Simulation summary

When L12 FePd₃ is calculated with PBEsol, the unit cell volume (4 atoms) is 56.08 Å³. We ran r2SCAN on chalcopyrite CdSiP₂ and found that its unit cell volume (Z = 4) is 339.8 Å³. We ran vdW-DF3-opt1 on monoclinic TaNb₂Ni₂Al₇ in Cm, No. 8 and found that its unit cell volume (24 atoms) is 358.8 Å³. When monoclinic Hg₂WO₄ in C2/c, No. 15 is calculated with r2SCAN+U, the unit cell volume (Z = 4) is 464.5 Å³. When Sr4CoTaO8 in Cmmm is calculated with PBE+U, the unit cell volume is 386.4 Å³ and the number of atoms in the cell is 28. When tetragonal Hf₃SnO₈ in P4̄m2, No. 115 is calculated with MACE-MPA-0 (machine-learned potential), the unit cell volume (12 atoms) is 136.3 Å³. When cubic Cs₂RuZnC₆N₆ in Fm3̄m, No. 225 is calculated with r2SCAN, the unit cell volume (64 atoms) is 1193 Å³ and the volume per atom is 18.64 Å³. When orthorhombic AuTe₂Br in Cmcm, No. 63 is calculated with r2SCAN+D4, the unit cell volume (16 atoms) is 493.9 Å³. When rhombohedral ScAlO₃ in R3, No. 146 is calculated with PBEsol, the unit cell volume (hexagonal axes) is 599.8 Å³ and the number of formula units Z is 12. When B4P2AsSb in P3m1 is calculated with PBEsol+D3, the unit cell volume (Z = 1) is 109.5 Å³ and the volume per atom is 13.69 Å³. When Ti2GaAl2 in P4/m is calculated with r2SCAN, the unit cell volume is 157.3 Å³ and the number of atoms in the cell is 10. We ran PBEsol on trigonal Sc₂YN₃ in P3̄m1, No. 164 and found that its unit cell volume (Z = 1) is 73.23 Å³.